Simulation summary

| formula | space group | functional | remark | result |
|---|---|---|---|---|
| AlCoIrSc | F-43m, cubic | PET-OMat-S (machine-learned potential) | - | volume of the conventional unit cell 230.3 Å³; number of atoms in the cell 16 |
| Bi2GeN2O2 | P-3m1, trigonal | r2SCAN | - | volume of the conventional unit cell 121.5 Å³; number of formula units Z 1 |
| orthorhombic PbCsBr3 | - | PET-OMAD-S+D3(BJ) (machine-learned potential) | - | volume of the conventional unit cell 685.3 Å³; number of formula units Z 4; volume per atom 34.27 Å³ |
| IrRh2W | Cmcm, orthorhombic | r2SCAN | - | volume of the conventional unit cell (Z = 4) 226.7 Å³ |
| In2N | R-3m, rhombohedral | LDA | - | volume of the conventional unit cell (hexagonal axes) 301.0 Å³; number of atoms in the cell 18 |
| ZnNi4O5 | C2/m, monoclinic | rigid-ion Morse (force field) | not the ground state | volume of the conventional unit cell (20 atoms) 183.3 Å³ |
| PtLa8Ge5 | I-4, tetragonal | r2SCAN | - | volume of the conventional unit cell (Z = 2) 819.0 Å³ |
| TiLi2N2 | Pmma, orthorhombic | r2SCAN | - | volume of the conventional unit cell 106.1 Å³; number of atoms in the cell 10 |
| Zn2SSe | Pmn2_1, orthorhombic | PET-OMAD-S (machine-learned potential) | - | volume of the conventional unit cell 165.9 Å³; number of formula units Z 2; volume per atom 20.74 Å³ |
| rock salt TaC | - | optB88-vdW | - | volume of the conventional unit cell (8 atoms) 89.26 Å³ |
| Pb5SSe3Te | R3m | PET-OMat-S (machine-learned potential) | - | volume of the conventional unit cell (hexagonal axes, 30 atoms) 913.1 Å³ |
| LaCaBa10 | I4/mmm, tetragonal | AM05 | - | volume of the conventional unit cell 1243 Å³; number of formula units Z 2 |
| Sn2SeTe3 | P3m1, trigonal | optB88-vdW | - | volume of the conventional unit cell 198.0 Å³; number of formula units Z 1; volume per atom 33.00 Å³ |
| NbMnAsO2 | Ama2, orthorhombic | r2SCAN | - | volume of the conventional unit cell (20 atoms) 308.2 Å³ |
| NiS | Fm-3m | MACE-MPA-0 (machine-learned potential) | - | volume of the conventional unit cell (8 atoms) 106.5 Å³ |
| anticotunnite Li2S | - | MACE-MPA-0+D3(BJ) (machine-learned potential) | - | volume of the conventional unit cell 163.3 Å³; number of atoms in the cell 12 |
| ZrTaZn4 | F-43m | MACE-MPA-0 (machine-learned potential) | - | volume of the conventional unit cell 378.4 Å³; number of formula units Z 4 |
| RhBaTeF | P4/nmm, tetragonal | r2SCAN | - | volume of the conventional unit cell (8 atoms) 183.6 Å³; volume per atom 22.95 Å³ |
| layered perovskite TiSr2O4 | - | rigid-ion Morse (force field) | - | volume of the conventional unit cell (Z = 2) 193.8 Å³ |
| PbCu2GeSe4 | I-4, tetragonal | PET-MAD-S 1.6 (machine-learned potential) | - | volume of the conventional unit cell (Z = 2) 405.8 Å³ |
| hcp Fe | P63/mmc | PBEsol | doubtful | volume of the conventional unit cell 19.73 Å³; number of atoms in the cell 2 |
| HfTiO4 | R-3m | r2SCAN | - | volume of the conventional unit cell (hexagonal axes, 18 atoms) 179.0 Å³ |
| AlB2N2As | Cm | PBEsol | - | volume of the conventional unit cell 184.5 Å³; number of atoms in the cell 12 |
| BiTlCs2F6 | Fm-3m, cubic | HSE06 | - | volume of the conventional unit cell 970.0 Å³; number of atoms in the cell 40 |
| BiGeTe3 | R-3, rhombohedral | r2SCAN+D4 | - | volume of the conventional unit cell (hexagonal axes) 1031 Å³; number of atoms in the cell 30 |
| Mn2Rh3O8H | Cm, monoclinic | r2SCAN | - | volume of the conventional unit cell 844.2 Å³; number of formula units Z 6 |
| In4Pd3 | C2/m, monoclinic | PBEsol | - | volume of the conventional unit cell 283.3 Å³; number of atoms in the cell 14; volume per atom 20.23 Å³ |
| CaY3 | P-6m2 | PBEsol | - | volume of the conventional unit cell (4 atoms) 131.9 Å³ |
| Zn2Hg5Te7 | R-3m, rhombohedral | PBEsol | - | volume of the conventional unit cell (hexagonal axes) 1087 Å³; number of formula units Z 3 |
| V2ZrC | P6_3/mmc, hexagonal | PBEsol | - | volume of the conventional unit cell (Z = 2) 107.6 Å³ |
| PtSe | P4_2/mmc, tetragonal | HSE06 | - | volume of the conventional unit cell 86.44 Å³; number of atoms in the cell 4 |
| HgCu2GeS2Se2 | Fmm2, orthorhombic | PET-OMAD-S (machine-learned potential) | - | volume of the conventional unit cell (32 atoms) 672.6 Å³ |